Computed values

antifluorite potassium hexachloroplatinate, vacancy on the Pt sublattice, Δμ from equilibrium with the host's decomposition products | r2SCAN+rVV10 with HSE06 band edges | E$_{f}$(q = +2, E$_{F}$ = E$_{VBM}$): 2.74 eV | E$_{f}$(q = +1, E$_{F}$ = E$_{VBM}$): 3.87 eV | E$_{f}$(q = 0, E$_{F}$ = E$_{VBM}$): 5.22 eV | E$_{f}$(q = -1, E$_{F}$ = E$_{VBM}$): 7.30 eV | E$_{f}$(q = -2, E$_{F}$ = E$_{VBM}$): 9.92 eV | E$_{f}$(q = -3, E$_{F}$ = E$_{VBM}$): 13.60 eV
CsPbSb (space group P3m1) | r2SCAN meta-GGA | V/N: 43.4 Å³ per atom
LiCo$_{2}$O$_{4}$ (space group C2/c) | r2SCAN+U | V/N: 9.0 Å³ per atom
BaP (space group P-62m) | r2SCAN+rVV10 | energy above the ground-state hull: 3 meV atom⁻¹ | cohesive energy (E$_{coh}$): 4.13 eV atom⁻¹ | density ρ: 4.23 g/cm3
Ba3Ag4Ge4 (space group Immm) | r2SCAN meta-GGA | V/N: 26.1 Å³ per atom
Ti$_{3}$SiC$_{2}$ (space group P6$_{3}$/mmc) | r2SCAN meta-GGA | modulus of elasticity in shear: 148 GPa | Young modulus: 354 GPa; vs measured: shear modulus 143.8 GPa (polycrystal, 298 K, resonant ultrasound spectroscopy), Young's modulus 320 GPa (approximate value)
Cs2Te3 (space group Cmc21), N on Te's site, site 4a at 0 0.28 0.65, in the growth that favours it most | r2SCAN+rVV10 with HSE06 band edges | midgap formation energy: 3.89 eV
NaRa$_{3}$RuO$_{6}$ (space group R-3c) | r2SCAN meta-GGA | electron DOS effective mass: 20 m_0 | 300 K effective density of conduction-band states N$_{C}$: 2.3e+21 cm⁻³ | energy separation to the next conduction band of the same spin: 0.00 eV | effective hole mass: 13 m_0 | density of states effective mass of holes: 15 m_0 | effective density of states at the valence band edge at 300 K: 1.5e+21 cm⁻³
La$_{6}$Ir$_{3}$Au$_{2}$ (space group C2/m), (131) face, terminated by 3 La, with Ir$_{3}$Au$_{2}$ beneath | r2SCAN meta-GGA | surface formation energy: 0.71 J m⁻²
Ag$_{2}$HgGeTe$_{2}$S$_{2}$ (space group C2), free carriers (electrons) | r2SCAN with spin–orbit coupling (remark: The undoped crystal's own electrons and holes change the coefficient by 10 μV/K or more up to 10¹⁸ per cm³ at 600 K and up to 10¹⁹ at 900 K, and the second set's often at heavier doping and lower temperature too. Those values hang on the gap, and on giving electrons and holes the same relaxation time. r2SCAN usually makes a gap too narrow. HSE06 gives these bands a gap of 0.75 eV) | thermopower at 600 K for a doping level of 1e+18 cm⁻³: -255 μV/K | thermopower at 600 K for a doping level of 1e+19 cm⁻³: -148 μV/K | thermopower at 600 K for a doping level of 1e+20 cm⁻³: -99 μV/K
Hg$_{2}$VO$_{3}$(AsO$_{4}$) (space group Cm) | r2SCAN shifted to the HSE06 gap | refractive index n at 29° from [100] (λ = 589 nm): 2.04 | refractive index n$_{b}$ at 589 nm: 2.18 | refractive index at 589 nm at 42° to the c axis: 2.20
BaSr$_{2}$In$_{2}$O$_{6}$ (space group I4mm) | r2SCAN meta-GGA | average QTAIM charge of Ba: 1.53 e | average QTAIM charge of Sr: 1.61 e | average QTAIM charge of In: 1.84 e | average QTAIM charge of O: -1.40 e
K$_{3}$RbGe$_{2}$As$_{4}$ (space group Cm), -1% uniaxial strain along [100] | MACE-MPA-0+D3(BJ) (machine-learned potential) | E(ε) − E(0): 0.316 meV atom⁻¹ | σ (uniaxial, tension positive): -0.331 GPa
ScFeC (space group Cmmm) | r2SCAN meta-GGA | N_3d(E$_{F}$) of Sc in states/(eV·Sc atom): 0.48 | N_3d(E$_{F}$) of Fe in states/(eV·Fe atom): 0.62 | N_2p(E$_{F}$) of C in states/(eV·C atom): 0.12
Ag$_{6}$TiF$_{12}$ (space group R-3) | r2SCAN meta-GGA | Drude plasma energy ħΩ_p: 0.54 eV | root-mean-square Fermi velocity: 0.60 ×10⁵ m/s | resistivity–mean free path product (ρλ): 107 ×10⁻¹⁶ Ω m² | lowest plasma frequency ω$_{p}$: 0.36 eV | maximum plasma energy ħω_p: 0.62 eV | ρλ product along the best axis: 85.1 ×10⁻¹⁶ Ω m²
CsTl$_{2}$ZnCl$_{5}$ (space group I4/mcm) | r2SCAN+rVV10 | electron DOS effective mass: 0.71 m_0 | 300 K effective density of conduction-band states N$_{C}$: 1.5e+19 cm⁻³ | energy distance from the lowest conduction band to the next: 0.04 eV | effective hole mass: 1.3 m_0 | density of states effective mass of holes: 4.8 m_0 | effective density of states at the valence band edge at 300 K: 2.6e+20 cm⁻³
Sr$_{2}$BiRhO$_{6}$ (space group C2/m) | r2SCAN meta-GGA | O 2p electron count per atom (filled states): 5.1 | centre of gravity of the occupied O 2p states with respect to the top of the valence band: -3.39 eV
triclinic calcium manganese pyrophosphate (space group P$\bar{1}$), at 300 kelvin | r2SCAN+U | phonon frequency below which 50% of the heat is carried: 69 1/cm | phonon frequency below which 90% of the heat is carried: 239 1/cm
La6MoO12 (space group R-3) | r2SCAN meta-GGA | u$_{rms}$ of La along c at 298 K: 0.073 Å | root-mean-square displacement of lanthanum perpendicular to the c axis at 298 K: 0.074 Å | u$_{rms}$ of Mo along c at 298 K: 0.065 Å | root-mean-square displacement of molybdenum perpendicular to the c axis at 298 K: 0.063 Å | u$_{rms}$ of O along c at 298 K: 0.088 Å | root-mean-square displacement of oxygen perpendicular to the c axis at 298 K: 0.091 Å
Ba$_{2}$Nb$_{5}$O$_{9}$ (001) (P4/mmm)/tin dioxide (110) (P4$_{2}$/mnm) stack | r2SCAN+rVV10 | shortest interatomic distance across the interface: 2.55 Å | interface dipole potential: -3.66 eV
SrNiF5 (space group C2/c) | HSE06 hybrid DFT | largest magnitude of the magnetisation integrated over one Ni-centred atomic sphere: 0.85 μ_B
RuB$_{4}$ (space group P4$_{2}$/nmc) | r2SCAN meta-GGA | modulus of elasticity in shear: 209 GPa | Young modulus: 513 GPa
Gd$_{2}$Sc$_{2}$BI$_{5}$ (space group C2/m) | r2SCAN+rVV10 | average QTAIM charge of Gd: 1.51 e | average QTAIM charge of Sc: 1.53 e | average QTAIM charge of B: -2.44 e | average QTAIM charge of I: -0.73 e
In2AlGaSe4 (space group I-42m) | r2SCAN meta-GGA | lattice parameter along the a axis: 8.243 Å | lattice constant c: 6.063 Å | density ρ: 5.177 g/cm3 | average nearest-neighbor distance: 2.556 Å